DFT results

## Ca₄Cu₂Zn₃ (C2/m, monoclinic)
r2SCAN results
electrons per atom (filled shells, Cu 3d): 9.8
band centre from the Fermi level (filled shells, Cu 3d): -3.25 eV
electrons per atom (filled shells, Zn 3d): 10
band centre from the Fermi level (filled shells, Zn 3d): -7.34 eV

## La2AuGa7 (P-4m2)
r2SCAN results
electrons per atom (filled shells, La 5d): 2.1
band centre from the Fermi level (filled shells, La 5d): -2.78 eV
electrons per atom (filled shells, La 4f): 0.2
band centre from the Fermi level (filled shells, La 4f): -1.68 eV
electrons per atom (filled shells, Au 5d): 9.5
band centre from the Fermi level (filled shells, Au 5d): -5.33 eV

## Tl₂AgCrI₆ (R3, rhombohedral)
r2SCAN+U+rVV10 results
electrons per atom (filled shells, Tl 6s): 2.0
band centre from the valence band top (filled shells, Tl 6s): -4.24 eV
electrons per atom (filled shells, Tl 6p): 1.0
electrons per atom (filled shells, Ag 4d): 9.9
band centre from the valence band top (filled shells, Ag 4d): -3.40 eV
electrons per atom (filled shells, Cr 3d): 4.7

## K₂HfBr₅Cl (I4mm, tetragonal)
r2SCAN+rVV10 results
electrons per atom (filled shells, K 3p): 6.0
band centre from the valence band top (filled shells, K 3p): -12.47 eV
electrons per atom (filled shells, Hf 5d): 2.5
electrons per atom (filled shells, Br 4p): 5.5
band centre from the valence band top (filled shells, Br 4p): -1.53 eV
electrons per atom (filled shells, Cl 3p): 5.5

## Rb₂NaCeF₆ (I4/m, tetragonal)
r2SCAN+U results
electrons per atom (filled shells, Rb 4p): 6.0
band centre from the valence band top (filled shells, Rb 4p): -11.74 eV
electrons per atom (filled shells, Ce 5d): 1.0
band centre from the valence band top (filled shells, Ce 5d): -5.99 eV
electrons per atom (filled shells, Ce 4f): 1.2
band centre from the valence band top (filled shells, Ce 4f): -0.54 eV

## CsMnIn₂Cl₅ (I4/mcm, tetragonal)
r2SCAN+U+rVV10 results
electrons per atom (filled shells, In 5p): 0.8
electrons per atom (filled shells, Cl 3p): 5.6
band centre from the valence band top (filled shells, Cl 3p): -2.86 eV

## C₁₆H₈Cl₃Cu₂N₄S₄Se₄ (P1̄, triclinic)
r2SCAN+rVV10 results
electrons per atom (filled shells, Cl 3p): 5.7
band centre from the Fermi level (filled shells, Cl 3p): -3.49 eV

## YMnInS₃ (Cmcm, orthorhombic)
r2SCAN results
electrons per atom (filled shells, Y 4d): 1.8
electrons per atom (filled shells, Mn 3d): 5.3
band centre from the valence band top (filled shells, Mn 3d): -2.75 eV
electrons per atom (filled shells, In 5s): 1.9
band centre from the valence band top (filled shells, In 5s): -2.92 eV
electrons per atom (filled shells, In 5p): 0.9

## C₁₂H₆CdF₂N₂O₄ (C2/c, monoclinic)
r2SCAN+rVV10 results
electrons per atom (filled shells, Cd 4d): 10
band centre from the valence band top (filled shells, Cd 4d): -5.87 eV
electrons per atom (filled shells, C 2p): 2.5
band centre from the valence band top (filled shells, C 2p): -5.09 eV
electrons per atom (filled shells, O 2p): 4.8
band centre from the valence band top (filled shells, O 2p): -2.58 eV

## BaY₂CuO₅ (Pnma, orthorhombic)
r2SCAN+U results
electrons per atom (filled shells, O 2p): 5.1
band centre from the valence band top (filled shells, O 2p): -1.90 eV

## UHfSe₄ (C2/m, monoclinic)
r2SCAN+rVV10 results
electrons per atom (filled shells, U 6d): 2.4
electrons per atom (filled shells, U 5f): 2.9
band centre from the Fermi level (filled shells, U 5f): -1.16 eV
electrons per atom (filled shells, Hf 5d): 2.6
electrons per atom (filled shells, Se 4p): 4.4
band centre from the Fermi level (filled shells, Se 4p): -3.10 eV

## La₄Pt₃Ga (Pmm2, orthorhombic)
r2SCAN results
electrons per atom (filled shells, La 5d): 2.1
band centre from the Fermi level (filled shells, La 5d): -2.39 eV
electrons per atom (filled shells, La 4f): 0.2
band centre from the Fermi level (filled shells, La 4f): -2.16 eV
electrons per atom (filled shells, Pt 5d): 8.9
band centre from the Fermi level (filled shells, Pt 5d): -3.36 eV

## Tm₃Rh₃Ga₈ (Immm, orthorhombic)
r2SCAN results
electrons per atom (filled shells, Tm 5d): 2.0
band centre from the Fermi level (filled shells, Tm 5d): -2.76 eV
electrons per atom (filled shells, Rh 4d): 8.4
band centre from the Fermi level (filled shells, Rh 4d): -2.68 eV
electrons per atom (filled shells, Ga 4s): 1.0
band centre from the Fermi level (filled shells, Ga 4s): -7.04 eV

## In₁₁Sn (P6/mmm, hexagonal)
r2SCAN results
electrons per atom (filled shells, Sn 5p): 2.2
band centre from the Fermi level (filled shells, Sn 5p): -2.86 eV

## Hf5TiIn2 (I4/mmm)
r2SCAN results
electrons per atom (filled shells, Hf 5d): 3.1
band centre from the Fermi level (filled shells, Hf 5d): -1.60 eV
electrons per atom (filled shells, Ti 3d): 2.7
band centre from the Fermi level (filled shells, Ti 3d): -1.29 eV
electrons per atom (filled shells, In 5s): 1.0
band centre from the Fermi level (filled shells, In 5s): -6.18 eV

## sodalite-type Sr₄Al₆O₁₂S
r2SCAN results
electrons per atom (filled shells, Al 3p): 0.7
band centre from the valence band top (filled shells, Al 3p): -3.38 eV
electrons per atom (filled shells, O 2p): 5.3
band centre from the valence band top (filled shells, O 2p): -2.46 eV
electrons per atom (filled shells, S 3p): 5.4
band centre from the valence band top (filled shells, S 3p): -0.03 eV

## LaYMgZn (F4̄3m, cubic)
r2SCAN results
electrons per atom (filled shells, La 5d): 3.0
band centre from the Fermi level (filled shells, La 5d): -1.36 eV
electrons per atom (filled shells, La 4f): 0.1
band centre from the Fermi level (filled shells, La 4f): -0.70 eV
electrons per atom (filled shells, Y 4d): 2.2
band centre from the Fermi level (filled shells, Y 4d): -1.24 eV

## HfZr₆Bi₂ (P6̄2m, hexagonal)
r2SCAN results
electrons per atom (filled shells, Hf 5d): 3.3
band centre from the Fermi level (filled shells, Hf 5d): -1.64 eV
electrons per atom (filled shells, Zr 4d): 3.1
band centre from the Fermi level (filled shells, Zr 4d): -1.68 eV
electrons per atom (filled shells, Bi 6s): 1.6
band centre from the Fermi level (filled shells, Bi 6s): -11.84 eV

## Mn₂PdTe₄ (Fd3̄m, cubic)
r2SCAN+rVV10 results
electrons per atom (filled shells, Mn 3d): 5.5
band centre from the Fermi level (filled shells, Mn 3d): -3.47 eV
electrons per atom (filled shells, Pd 4d): 9.3
band centre from the Fermi level (filled shells, Pd 4d): -2.82 eV
electrons per atom (filled shells, Te 5s): 1.8
band centre from the Fermi level (filled shells, Te 5s): -11.59 eV

## Pd₈In₂Sn (C2/m, monoclinic)
r2SCAN results
electrons per atom (filled shells, Pd 4d): 9.4
band centre from the Fermi level (filled shells, Pd 4d): -2.78 eV
electrons per atom (filled shells, In 5s): 1.1
band centre from the Fermi level (filled shells, In 5s): -6.46 eV
electrons per atom (filled shells, In 5p): 2.0
band centre from the Fermi level (filled shells, In 5p): -3.74 eV

## LiLu₂OsO₆ (P2₁/c, monoclinic)
r2SCAN results
electrons per atom (filled shells, Lu 5d): 1.2
band centre from the valence band top (filled shells, Lu 5d): -4.37 eV
electrons per atom (filled shells, Lu 4f): 14
band centre from the valence band top (filled shells, Lu 4f): -3.30 eV
electrons per atom (filled shells, Os 5d): 5.3
band centre from the valence band top (filled shells, Os 5d): -4.59 eV

## C₁₁H₉Cl₂N₃O (P1̄, triclinic)
r2SCAN+rVV10 results
electrons per atom (filled shells, N 2p): 3.5
band centre from the valence band top (filled shells, N 2p): -3.73 eV
electrons per atom (filled shells, Cl 3p): 5.0
band centre from the valence band top (filled shells, Cl 3p): -2.92 eV

## K4Au2IBr (P2/m)
r2SCAN+rVV10 results
electrons per atom (filled shells, K 3p): 6.0
band centre from the valence band top (filled shells, K 3p): -12.64 eV
electrons per atom (filled shells, Au 5d): 9.9
band centre from the valence band top (filled shells, Au 5d): -1.21 eV
electrons per atom (filled shells, I 5p): 5.7
band centre from the valence band top (filled shells, I 5p): -1.19 eV

## Ag4Mn3Te8 (R-3m)
r2SCAN+rVV10 results
electrons per atom (filled shells, Ag 4d): 9.8
band centre from the Fermi level (filled shells, Ag 4d): -4.59 eV
electrons per atom (filled shells, Mn 3d): 5.4
band centre from the Fermi level (filled shells, Mn 3d): -3.50 eV
electrons per atom (filled shells, Te 5s): 1.9
band centre from the Fermi level (filled shells, Te 5s): -11.41 eV